SiP in C2/m by HSE06+D3(BJ) -> minimum optical phonon frequency ω_min at the Γ point (imaginary modes negative) 101.0 cm-1
Mg₂NaRbSb₂ in P4mm by PET-OMat-S (machine-learned potential) -> minimum optical phonon frequency ω_min at the Γ point (imaginary modes negative) 59.29 cm-1
Cu₃Co₂Ti₃ in P6̄2m by r2SCAN -> minimum optical phonon frequency ω_min at the Γ point (imaginary modes negative) 114.3 cm-1
CrLu₂O₆ in I4̄2m by r2SCAN -> minimum optical phonon frequency ω_min at the Γ point (imaginary modes negative) 74.94 cm-1, relative permittivity ε_r (electronic contribution, averaged over directions) 4.293, n_avg (long-wavelength limit, mean over directions) 2.072, n_e − n_o -0.023